| Crystal | Symmetry | Case | Theory | Remark | Result |
|---|---|---|---|---|---|
| Ra3Te2Se | P-3m1, #164 | - | r²SCAN+SOC | - | valence spin splitting 0.00 meV; valence spin splitting coefficient α 0.00 eV Å; conduction spin splitting 0.00 meV; conduction spin splitting coefficient α 0.00 eV Å |
| AlBaGe | P6_3/mmc, #194 | - | r2SCAN | - | reflectance (450 nm) 34 %; reflectance (550 nm) 42 %; reflectance (633 nm) 41 %; reflectance (650 nm) 40 % |
| BaSc2La | P4/mmm | - | PBEsol | - | resistivity times mean free path, ρλ (along c) 27.96 10⁻¹⁶ Ω m²; Poisson's ratio (Hill average) 0.248; longitudinal speed of sound in a polycrystal 3.070 km/s; transverse speed of sound in a polycrystal 1.776 km/s; elastic Debye temperature 185.1 K |
| Mg2Rb3H7 | I4/mmm, #139 | - | r2SCAN | - | field gradient Vzz (Mg) -0.63 ×10²¹ V/m²; field gradient's asymmetry (Mg) 0.00; quadrupole coupling size (Mg) 3.05 MHz; highest NQR line (Mg) 0.914 MHz |
| Ag5Br8 | C2/m, #12 | - | r²SCAN+rVV10 | - | net magnetic moment 0.00 μB per atom |
| GaAu4La2Si3 | P-4m2, #115 | - | r2SCAN | - | electrons per atom (filled shells, La 5d) 2.3; band centre from the Fermi level (filled shells, La 5d) -2.80 eV; electrons per atom (filled shells, La 4f) 0.2; band centre from the Fermi level (filled shells, La 4f) -2.05 eV; electrons per atom (filled shells, Au 5d) 9.5; band centre from the Fermi level (filled shells, Au 5d) -5.64 eV |
| Hf2Cu on 3C-SiC (110) | - | - | r2SCAN | - | interface energy 1.29 J/m² |
| Ga2PdY2 | P4/mbm, #127 | - | r2SCAN | - | states at the Fermi level per eV per atom of its element (Y 4d) 0.86; states at the Fermi level per eV per atom of its element (Pd 4d) 0.15; states at the Fermi level per eV per atom of its element (Ga 4s) 0.015; states at the Fermi level per eV per atom of its element (Ga 4p) 0.35 |
| Ag2TaNbO6 | P4/mmm | - | MS1 | doubtful: it includes the strain energy of another functional's geometry | energy of mixing from AgTaO3 and AgNbO3 in the Pm-3m structure 0.129 meV/atom |
| Sn3PtLa | I4mm, #107 | - | PET-OMAD-S (machine-learned potential) | - | volume 25.1 Å³ per atom |
| ZrSc2O | Cmmm, #65 | - | r2SCAN | - | bulk modulus 101 GPa |
| GdAu2S4O16 | C2/m, #12 | - | r2SCAN | - | mean Bader basin volume (Gd) 14.7 Å³; mean Bader basin volume (Au) 20.2 Å³; mean Bader basin volume (S) 3.5 Å³; mean Bader basin volume (O) 14.6 Å³ |
| melt-quenched amorphous Si0.4N0.4O0.2 | - | O_i, mean over sites, Fermi level at the valence band's top, against O2 molecules | HSE06 | this method failed its lab check in oxides; a learned potential made the glass; the carrier often lies away from the defect | formation energy (charge +1) -1.21 eV |
| FeTaZr2 | P4mm, #99 | - | r2SCAN | - | states at the Fermi level 0.83 per eV per atom |
| CuNaKBr4 | P2_1/m, #11 | - | r²SCAN+U+rVV10 | - | mean spins with what they induce (Cu) 1 μB |
| PtRhTa6 | Pm-3, #200 | - | r2SCAN | - | colour CIELAB (L*) 84; colour CIELAB (a*) 0.00; colour CIELAB (b*) -4; colour CIELAB (C*) 4 |
| ZnAgPt2 | P4/mmm, #123 | at 6 GPa | HISS | - | lowest optical phonon at the zone centre (negative if imaginary) 79.50 cm⁻¹ |
| BiSn2Ba | Cm, #8 | - | r²SCAN+rVV10 | - | density 7.47 g/cm³; energy above competing phases 33 meV/atom; cohesive energy 3.47 eV/atom; states at Fermi level 0.45 per eV per atom |
| NaOH | Pbcm, #57 | - | r2SCAN | - | nearest neighbours (O–H) 0.97 Å; nearest neighbours (Na–O) 2.34 Å |
| trirutile Fe2TeO6 | - | (110) facet, terminated by 3 O over Fe4Te2O6 | r²SCAN+U | - | outer atoms move out from slab middle (O) 0.03 Å |
| SnSr2S4 | Ama2, #40 | Sb_Sn | DD-RSH-CAM | - | transition level above valence band (+1/-1) 2.79 eV; transition level below conduction band (+1/-1) 1.52 eV |
| YLaPSe | R3m, #160 | - | r²SCAN+rVV10 | - | width of hyperbolic range 0.00 eV; mean interband ε2 from 800 to 2500 nm 4.0 |
| V2Ba3O8 | R-3m, #166 | (11-20) facet | r²SCAN+rVV10 | - | surface energy 0.85 J/m² |
| BiRhCa | Pnma, #62 | no spin | r2SCAN | - | formation energy -0.65 eV per atom |
| IrW5 | Cmmm, #65 | - | HSE06 | - | volume 15.6 Å³ per atom |
| Sr2P2S6 | P2_1/c, #14 | (100) facet, terminated by S over S and Sr, from the bulk band edges | r2SCAN | - | surface ionization energy 6.06 eV |
| FeRh2Hf | P4/mmm, #123 | - | r2SCAN | not the ground state | lowest optical phonon at the zone centre (negative if imaginary) 129.1 cm⁻¹ |
| VRb3TeSe3 | R3m, #160 | - | r²SCAN+rVV10 | - | energy above hull 52 meV/atom; cohesive energy 3.40 eV/atom; density 3.98 g/cm³; formation energy with spin-orbit coupling -1.143 eV/atom |
| AgTaTeO6 | P-31c | - | r²SCAN+SOC | The undoped crystal's own electrons and holes change the coefficient by 10 μV/K or more up to 10¹⁹ per cm³ at 900 K, and the second set's often at heavier doping and lower temperature too. Those values, of which some even have their sign reversed, hang on the gap, and on giving electrons and holes the same relaxation time. r2SCAN usually makes a gap too narrow. HSE06 gives these bands a gap of 2.26 eV | undoped conductivity over relaxation time (600 K) 0.00051 ×10¹⁸ per Ω m s; undoped conductivity over relaxation time (900 K) 0.028 ×10¹⁸ per Ω m s |
| C9H22ClNO6 | P-1, #2 | - | r²SCAN+rVV10 shifted to the HSE06 gap | - | refractive index at 589 nm (at 45° from c) 1.59; refractive index at 589 nm (another way at 45° from c) 1.61; refractive index at 589 nm (at 40° from b) 1.62 |
| Ca4Mg3Au | P4/mmm | - | r2SCAN | - | shear modulus 14.7 GPa; Young's modulus 38.1 GPa; Poisson ratio 0.29; density 3.07 g/cm³; hydrostatic bulk modulus 30.1 GPa; universal anisotropy index 2.9 |
| LaCoSiN | P4/nmm | - | r2SCAN | - | formation energy -1.12 eV per atom |